PET-MAD-S 1.6 (machine-learned potential) run on monoclinic LiAgP2 (C2/m) finished: cell volume = 153.9 Å³, number of formula units Z = 2, volume per atom = 19.23 Å³
MEAM (force field) run on cubic CrMn2Co (Fm-3m) finished: cell volume = 189.0 Å³, number of formula units Z = 4, volume per atom = 11.81 Å³
MACE-MPA-0+D3(BJ) (machine-learned potential) run on LuGaO3 (R3c) finished: cell volume (hexagonal axes, 30 atoms) = 340.0 Å³
DFT (PBE) run on hexagonal ordered Ta0.5Nb0.5C (P-6m2) finished: cell volume = 52.82 Å³, number of atoms in the cell = 4
r2SCAN meta-GGA run on trigonal GaAl2PN2 (P3m1) finished: cell volume = 80.33 Å³, number of formula units Z = 1
r2SCAN meta-GGA run on La3RhIn3Sn2 (P-62m) finished: cell volume (Z = 1) = 241.7 Å³
r2SCAN meta-GGA run on CaAuAlSi2 (I-4m2) finished: cell volume (Z = 2) = 186.6 Å³
r2SCAN meta-GGA run on rhombohedral Nb2CuAl3 (R-3m) finished: cell volume (hexagonal axes) = 271.3 Å³, number of formula units Z = 3
MACE-MPA-0 (machine-learned potential) run on orthorhombic PdPt3GeSi (Pmma) finished: cell volume (12 atoms) = 183.1 Å³, volume per atom = 15.26 Å³
DFT-LDA run on double perovskite Ba2ScTaO6 (Fm-3m) finished: cell volume = 534.0 Å³, number of formula units Z = 4
r2SCAN meta-GGA run on trigonal SrGaSiH (P3m1) finished: cell volume (Z = 1) = 74.92 Å³
PBEsol+D3(BJ) run on monoclinic CsRbLi4Cl6 (C2/m) finished: cell volume = 529.8 Å³, number of formula units Z = 2, volume per atom = 22.07 Å³
r2SCAN meta-GGA run on YRuGa3 (Pm-3m) finished: cell volume (Z = 3) = 260.6 Å³
DFT (PBEsol) run on cubic Cs2KYCl6 (Fm-3m) finished: cell volume (40 atoms) = 1362 Å³
HSE06 hybrid DFT run on monoclinic Al5AsSb4 (Cm) finished: cell volume = 559.1 Å³, number of formula units Z = 2
r2SCAN+rVV10 run on Y3Au3Bi4 (P3m1) finished: cell volume (Z = 1) = 287.8 Å³, volume per atom = 28.78 Å³